Calculated properties

- Ba4N2FCl (R-3m): PBEsol0 volume of the conventional unit cell (hexagonal axes, Z = 3) 584.4 Å³
- Hg2SeTe (R3m): r²SCAN+rVV10 volume of the conventional unit cell (hexagonal axes) 763.5 Å³, number of formula units Z 6, volume per atom 31.81 Å³
- orthorhombic Ti3Sn: r²SCAN+rVV10 volume of the conventional unit cell 282.4 Å³, number of atoms in the cell 16, volume per atom 17.65 Å³
- Mg12RuZn6 (R-3): r2SCAN volume of the conventional unit cell (hexagonal axes, 57 atoms) 1065 Å³
- TaSiAs (P4/nmm): r²SCAN+rVV10 volume of the conventional unit cell 95.82 Å³, number of formula units Z 2
- Sc2ZrN3 (Immm): r²SCAN+rVV10 volume of the conventional unit cell 138.1 Å³, number of formula units Z 2
- In6N5As (P31m): PBEsol volume of the conventional unit cell 205.5 Å³, number of atoms in the cell 12
- Y2Ni3PtAs4 (P-4m2): r2SCAN volume of the conventional unit cell (Z = 1) 166.1 Å³, volume per atom 16.61 Å³
- Hf2NbC3 (I4/mmm): PET-OMAD-S (machine-learned potential) volume of the conventional unit cell (Z = 2) 141.4 Å³, volume per atom 11.79 Å³
- BaTa5Ni3 (R-3m): r2SCAN volume of the conventional unit cell (hexagonal axes, Z = 6) 964.4 Å³
- AgCa2GaTe4 (I-42m): r2SCAN volume of the conventional unit cell 596.8 Å³, number of atoms in the cell 16
- CdVPd2 (P4/mmm): HISS volume of the conventional unit cell (Z = 1) 60.94 Å³